First-principles data

With PET-OMat-S (machine-learned potential), we obtain for PtLa<sub>2</sub>Si<sub>6</sub> in Amm2, #38 a volume of the conventional unit cell of 371.4 Å³ and a number of atoms in the cell of 18.
With PBEsol, we obtain for Mg3Pd2Zn in Cmmm a unit cell volume of 192.1 Å³, a number of formula units Z of 2 and a volume per atom of 16.01 Å³.